At the r2SCAN+rVV10 level, TiV2Se6 [C2/m] shows an EFG V<sub>zz</sub> (Ti) of -3.06 ×10²¹ V/m², a quadrupole asymmetry parameter for titanium of 0.57, an unsigned quadrupole coupling constant (QCC) of Ti of 18.3 MHz, a maximum titanium nuclear quadrupole resonance (NQR) frequency of 3.78 MHz, an EFG V<sub>zz</sub> (V) of -3.64 ×10²¹ V/m² and a quadrupole asymmetry parameter for vanadium of 0.27.
At the r²SCAN level, LaY<sub>2</sub>Al<sub>6</sub> [P6/mmm, no. 191] shows an EFG V<sub>zz</sub> (La) of -3.63 ×10²¹ V/m², a quadrupole asymmetry parameter for lanthanum of 0.00, an unsigned quadrupole coupling constant (QCC) of La of 18.1 MHz, a maximum lanthanum nuclear quadrupole resonance (NQR) frequency of 3.87 MHz, an EFG V<sub>zz</sub> (Y) of -3.19 ×10²¹ V/m² and a quadrupole asymmetry parameter for yttrium of 0.00.
At the r²SCAN level, PrY3Zn2 [P21/m] shows a middle principal plasma frequency normalised by the highest of 0.86, a solar absorptance α<sub>s</sub> (flat surface) of 42 %, a visible light transmittance of a film 10 nm thick of 29 %, a −Re(ε)/Im(ε) at a wavelength of 633 nm of 0.25, a R at 633 nm of 58 % and a 633 nm reflectivity contrast between light polarizations of 15 points.
According to r2SCAN+U+rVV10, TlAg<sub>2</sub>MoCl<sub>6</sub> [R-3, no. 148] has an EFG V<sub>zz</sub> (Tl) of -7.18 ×10²¹ V/m², a quadrupole asymmetry parameter for thallium of 0.00, an EFG V<sub>zz</sub> (Ag) of 2.56 ×10²¹ V/m², a quadrupole asymmetry parameter for silver of 0.00, an EFG V<sub>zz</sub> (Mo) of -0.051 ×10²¹ V/m² and a quadrupole asymmetry parameter for molybdenum of 0.28.
At the r²SCAN level, ScIrPdGa [F-43m, no. 216] shows a ΔE<sub>f</sub> of -0.85 eV atom⁻¹.
According to r²SCAN, AgSbTe2 [Fd-3m] has a shear modulus G of 20 GPa and a Young's modulus (Y) of 54 GPa.
When Sb2Se3 (Pnma) is measured, the formation enthalpy is -128.7 kJ/mol (298.15 K). At the BEEF-vdW, with its ensemble's spread level, antimonselite (Sb<sub>2</sub>Se<sub>3</sub>) shows a ΔE<sub>f</sub> of -0.26 eV atom⁻¹.
At the r²SCAN level, MgCuGa [Pnma] shows a per-atom electron population of the occupied Cu(3d) states of 9.8, a Cu 3d-band center vs. E<sub>F</sub> (occupied states) of -3.61 eV, a per-atom electron population of the occupied Ga(4s) states of 1.4, a Ga 4s-band center vs. E<sub>F</sub> (occupied states) of -6.60 eV, a per-atom electron population of the occupied Ga(4p) states of 3.0 and a Ga 4p-band center vs. E<sub>F</sub> (occupied states) of -3.22 eV.
According to r²SCAN, EuRu<sub>4</sub>Sb<sub>12</sub> [Im-3, no. 204] has a europium 5d density of states at the Fermi energy per eV per europium atom of 0.11, a europium 4f density of states at the Fermi energy per eV per europium atom of 0.98, a ruthenium 4d density of states at the Fermi energy per eV per ruthenium atom of 0.78, an antimony 5s density of states at the Fermi energy per eV per antimony atom of 0.011 and an antimony 5p density of states at the Fermi energy per eV per antimony atom of 0.42.
According to r2SCAN with HSE06 band edges, an In/InAs(001) Schottky junction (remark: this method failed a lab check: a barrier's change between two contacts on one III–V crystal; this method failed a lab check: a barrier's change between two nitrides or other such compounds on Si or Ge) has an electron Schottky barrier of -0.283 eV and a hole Schottky barrier of 0.532 eV.
According to HSE06, hexagonal WSi<sub>2</sub> [P6<sub>2</sub>22, no. 180] (uniaxial [11-20] strain of +1.6%) has a theoretical minimum direct band gap of 1.058 eV.
At the r²SCAN level, Ba<sub>8</sub>NiAu<sub>2</sub> [C2/m, no. 12] shows a theoretical band gap in the presence of spin-orbit coupling of 0.00 eV.
At the r2SCAN+U level, barium uranium fluoride (Ba2UF8) [I4/mmm, no. 139] shows an energy above the hull (EAH) of 48 meV atom⁻¹ and a mass density of 4.96 g/cc.
At the r²SCAN level, Ba<sub>2</sub>PaNpO<sub>6</sub> [Fm-3m, no. 225] shows a DOS at the Fermi level (SOC included) of 0.70 per eV per atom.
At the LDA level, ZnPdCuSn [I-4m2, no. 119] shows a DOS within ~0.2 eV of E<sub>F</sub> of 0.282 states/eV per atom and an average electron speed at the Fermi level of 8.004 10⁵ m/s.
According to r²SCAN, N substituting for O in NaLiSeO4 [I-4] (25% N) has a theoretical HOMO-LUMO energy gap ΔE<sub>HL</sub> of 1.556 eV.